First-principles data

r2SCAN+rVV10 run on Mg4HgO5 in C2/m finished: magnetic moment = 0.00 μB/atom
r2SCAN run on Hf-Cr-Ru-Ga compound HfCrRuGa in No. 216 finished: magnetization = 0.57 T, spin polarization at EF = 100 %
vdW-DF2 run on chalcopyrite As2GeZn, at 0.5 GPa finished: stiffness matrix element C44 = 38.79 GPa, Voigt-Reuss-Hill Poisson ratio ν_VRH = 0.238, longitudinal sound velocity vl (polycrystalline) = 4.335 km/s, shear sound speed (polycrystalline) = 2.543 km/s, Debye temperature from elastic wave velocities = 284.8 K; vs measured: As2GeZn (I-42d) at ambient pressure: transverse speed of sound = 2.73 km/s, Debye temperature = 263 K (from elastic constants)
r2SCAN run on GaNO2Zn2 in No. 36 finished: Kurtz–Perry effective second-harmonic generation coefficient dKP = 3.50 pm/V, largest nonlinear optical coefficient d with fundamental and second harmonic polarised in the same direction = 6.78 pm/V, Miller coefficient = 0.069 pm/V